At the r²SCAN level, LuCdSn [I4/mmm] shows an enthalpy of formation of -0.47 eV/atom. According to HSE, CsRbTl2Cl4 [P2/m] has a theoretical band gap of 4.26 eV. At the r2SCAN+rVV10 level, GeVSe4 [P2/m] shows a density ρ of 5.48 g/cm3. At the r2SCAN+rVV10 level, BaBi2O4 [C2/m] (at 300 K) shows a Λ_median of heat-carrying phonons of 10 nm, a median v_g of heat-carrying phonons of 1.7 km/s and a median lifetime of the phonons responsible for heat conduction of 6.7 ps. At the r2SCAN+rVV10 level, hexagonal La(0001) on top of TiAlN2(001) [rock salt (100)] shows a W_sep of 1.67 J/m^2, a shortest film–substrate distance of 2.80 Å and a contact potential difference Φ(La) − Φ(TiAlN2) of 1.73 eV. At the r²SCAN level, SrTiSi2O7 [Cmcm] shows an upper limit of the phonon spectrum of 1305 1/cm, an ω_LO,max at Γ of 1305 1/cm, a ⟨ω_ph⟩ of 463 1/cm, a first-moment Debye temperature of 889 K, a largest phonon band gap of 122 1/cm and a zero-point energy correction of 86.1 meV/atom. According to GW (G0W0 from r2SCAN), Ag5(PO4)Te [P4/nmm] has a theoretical band gap of 1.56 eV. According to r²SCAN, BaMgGa2Al2 [P-3m1] has an average Bader charge of Ba of 1.15 e, an average Bader charge of Mg of 1.51 e, an average Bader charge of Ga of -1.66 e and an average Bader charge of Al of 0.33 e. According to r2SCAN+rVV10, SrCaPdAl [R3m] has a monolayer total magnetic moment of 0.04 μB per formula unit, a layer thickness z_max − z_min from atomic coordinates of 3.91 Å, a layer strain upon isolation from the bulk of 1.5 %, a stacking period per layer in the parent crystal of 7.79 Å and a closest atomic contact between neighboring layers of 4.41 Å. At the GGA-PBEsol level, Au5SnAs2 [Immm] shows a Debye temperature Θ_D from the average sound velocity of 121.7 K. At the r2SCAN+rVV10 level, Fr2KYbCl6 [Fm-3m] shows a V/N of 33.6 Å3/atom. According to r²SCAN, Ba3HfRu2O9 [P6_3/mmc] has a logarithmic volume derivative of the magnetic moment of 0.42 and a bulk modulus (K) of 146 GPa.